Simulation summary

CsMn2V2O7Cl (Pma2); r2SCAN+U; energy above hull: 3 meV/atom; density: 3.72 g/cm³
KScUSe5 (Cmcm); r2SCAN+rVV10; energy above hull: 0.0 meV/atom; cohesive energy: 4.64 eV/atom; density: 5.62 g/cm³; formation energy with spin-orbit coupling: -1.561 eV/atom
Li2In2SiS6 (Cc); r²SCAN; energy above hull: 0.0 meV/atom; cohesive energy: 3.80 eV/atom; density: 3.13 g/cm³ [experimental value: density = 3.203 g/cm³ (monoclinic, calculated from X-ray cell)]
K2MoI4O14 (C2/c); r²SCAN; energy above hull: 0.0 meV/atom; cohesive energy: 3.46 eV/atom; density: 4.40 g/cm³; formation energy with spin-orbit coupling: -0.963 eV/atom
C13H16I2N4O (P-1); r2SCAN+rVV10; energy above hull: 191 meV/atom; cohesive energy: 4.66 eV/atom; density: 2.09 g/cm³; formation energy with spin-orbit coupling: -0.146 eV/atom
C4H14Br2N2NiO6 (P2_1/c); r2SCAN+U+rVV10; energy above hull: 84 meV/atom; density: 2.41 g/cm³
Ba3Sr3Mo2N8 (P2_12_12_1); r²SCAN; energy above hull: 0.0 meV/atom; cohesive energy: 4.94 eV/atom; density: 5.16 g/cm³
SrZrWO6 (P-31c); r²SCAN; energy above hull: 105 meV/atom; cohesive energy: 6.68 eV/atom; density: 5.79 g/cm³; formation energy with spin-orbit coupling: -3.063 eV/atom
BaNb4O11 (P6_322); r²SCAN; energy above hull: 22 meV/atom; cohesive energy: 6.69 eV/atom; density: 5.25 g/cm³
KRuAsO6 (P312); r²SCAN; energy above hull: 68 meV/atom; cohesive energy: 4.27 eV/atom; density: 3.97 g/cm³
Al2Se2BrCl (Cm); r2SCAN+rVV10; energy above hull: 9 meV/atom; cohesive energy: 3.86 eV/atom; density: 3.34 g/cm³
Rb2MnCl4 (I4/mmm); r2SCAN+U+rVV10; energy above hull: 0.0 meV/atom; density: 3.02 g/cm³ [experimental value: density = 2.97 g/cm³ (K2NiF4 type, immersion)]